Calculated properties

tetragonal beryllium selenide in P42/mnm was studied in GGA-PBEsol (remark: doubtful: two programs disagree under PBEsol), where its linear CTE α_avg (300 K) equals 6.059 ×10⁻⁶ K⁻¹ and its average Grüneisen parameter at room temperature equals 0.702. Within GGA-PBEsol, tetragonal CaTe2 in I4/mcm (remark: doubtful: differences from other cells or methods may come from unequal k-meshes, smearings or other settings) is found to have a linear CTE α_avg (300 K) of 19.30 ×10⁻⁶ K⁻¹ and an average Grüneisen parameter at room temperature of 1.714.